Calculated properties

According to DFT (r2SCAN), Al23GdGe6O48 in Pm has a volume of the unit cell of 777.7 Å³ and a number of atoms in the cell of 78.
At the PET-OMat-S (machine-learned potential) level, CoCrB$_{8}$ in C2/m, no. 12 shows a volume of the unit cell (20 atoms) of 148.4 Å³ and a volume per atom of 7.418 Å³.
According to DFT (r2SCAN), Ni$_{2}$Ca$_{3}$Ge$_{7}$ in Cmmm, no. 65 has a volume of the unit cell of 452.2 Å³ and a number of atoms in the cell of 24.
According to r2SCAN+rVV10, YIn3Np2Te6 in C2/m has a volume of the unit cell of 823.9 Å³, a number of atoms in the cell of 24 and a volume per atom of 34.33 Å³.